DFT results

PBEsol predicts that MgHg2S3 in Cmc21 has a polycrystalline transverse sound velocity of 1.649 km s⁻¹ and a Debye temperature derived from elastic moduli of 191.1 K.
PBEsol gives Zn2Sb2O7 in C2/m a polycrystalline transverse sound velocity of 2.248 km s⁻¹ and a Debye temperature derived from elastic moduli of 309.4 K.